{"compound": "ordered MgSe0.8S0.2", "space_group": "Immm, orthorhombic", "method": "a photodiode's simulation (drift-diffusion, with HSE06's gap and AMSET on r2SCAN's bands)", "photodiode 3 dB bandwidth [GHz]": 1.99, "η × f_3dB [GHz]": 0.13, "photocurrent density at saturation [A/cm²]": 476.4, "quantum efficiency at a wavelength of 355 nm [%]": 7}